Simulation summary

| Compound | Space group | System | Theory | Defect emission linewidth (FWHM) at T = 300 K [eV] | Total Huang-Rhys (HR) factor of the defect centre |
|---|---|---|---|---|---|
| monoclinic LaP₇ | P2₁/c | carbon at the phosphorus position (C_P) | the study of a defect (r²SCAN, along one configuration coordinate) | 0.27 | 5.4 |
| Ge4SeS3 | P-1 | Ag on Ge's site | the study of a defect (r²SCAN+rVV10, along one configuration coordinate) | 0.33 | 24.0 |